DFT results

MnPt5Sn in P4/mmm by r2SCAN → plasma frequency 5.22 eV, rms Fermi velocity 5.80 ×10⁵ m/s, resistivity times mean free path 12.3 ×10⁻¹⁶ Ω m², lowest plasma frequency 4.49 eV, highest plasma frequency 5.55 eV, resistivity times mean free path along best axis 10.7 ×10⁻¹⁶ Ω m²
Mg2Ta2FeCoIr2 in P-4m2 by r2SCAN → plasma frequency 3.42 eV, rms Fermi velocity 4.20 ×10⁵ m/s, resistivity times mean free path 18.8 ×10⁻¹⁶ Ω m², lowest plasma frequency 3.16 eV, highest plasma frequency 3.55 eV, resistivity times mean free path along best axis 18.2 ×10⁻¹⁶ Ω m²